L12 TaRh3 (Pm-3m) | LDA | bulk modulus 315 GPa
Ta$_{5}$V (P4/mmm, #123), under uniaxial strain of +3% in the [110] direction | r2SCAN+D3(BJ)-ATM | volume 17.3 Å³ per atom
ScZr2TaO (P4/mmm) | r2SCAN | field gradient Vzz (Sc) -1.33 ×10²¹ V/m² | field gradient's asymmetry (Sc) 0.00 | quadrupole coupling size (Sc) 7.05 MHz | highest NQR line (Sc) 1.51 MHz | field gradient Vzz (Zr) -2.72 ×10²¹ V/m² | field gradient's asymmetry (Zr) 0.26
Sc6N (P-31m) | PBEsol | density of states within about 0.2 eV of the Fermi level 1.615 states/eV per atom
Mg$_{2}$RuH$_{6}$ (Fm$\bar{3}$m, #225) | vdW-DF-C09 (remark: doubtful: it includes the strain energy of another functional's geometry) | energy of formation -0.44 eV per atom
MnScO$_{3}$ (P2$_{1}$/c, #14) | r2SCAN+U shifted to the HSE06 gap | refractive index at 589 nm (at 59° from c) 2.24 | refractive index at 589 nm (along b) 2.45 | refractive index at 589 nm (at 29° from a) 2.50
La$_{3}$YO$_{6}$ (R$\bar{3}$, #148), yttrium on the lanthanum site (Y$_{\mathrm{La}}$), at the chemical potential limit most favorable to the defect | r2SCAN with HSE06 band edges | formation energy with Fermi level in mid gap 0.29 eV
Ca3As2P (P-62m) | Boltzmann equation in r2SCAN+rVV10 | share of the lattice thermal conductivity that is tunnelling between modes at 300 K by the Boltzmann equation in r2SCAN 3.81 % | ratio of the best direction's lattice thermal conductivity to the worst's at 300 K by the Boltzmann equation in r2SCAN 1.17 | lattice thermal conductivity in its worst direction at 300 K by the Boltzmann equation in r2SCAN 4.51 W/(m K) | mean width of the phonons, as a share of their frequency, at 300 K by the Boltzmann equation in r2SCAN 1.28 % | mean lattice thermal conductivity in r2SCAN with dispersion forces at 300 K 4.77 W/(m K)